First-principles data

Q: What does DFT-r2SCAN give for BaSi2B2O8 (P321)?
A: The magnetic moment is 0.00 μB/atom.

Task: estimate the DFT-r2SCAN result for Pa3Pt2P3 (R3m).
Answer: magnetic moment 0.00 μB/atom

Task: estimate the DFT-r2SCAN result for ZrZnGa2 (P4/mmm).
Answer: magnetic moment 0.00 μB/atom

Q: What does DFT-r2SCAN give for AgVTeO5 (P21/c)?
A: The magnetic moment is 0.00 μB/atom.

Task: estimate the DFT-r2SCAN result for Eu2IrPtSn4 (Amm2).
Answer: magnetic moment 0.00 μB/atom

Task: estimate the DFT-r2SCAN result for GdB6 (gadolinium hexaboride) (Pm-3m).
Answer: magnetic moment 0.00 μB/atom

Task: estimate the DFT-r2SCAN result for BeAl3ZrO3(BO3)3 (R32).
Answer: magnetic moment 0.00 μB/atom

Task: estimate the RPBE result for PtCo3SiS2 (R-3m) (at 10 GPa).
Answer: magnetic moment 0.25 μB/atom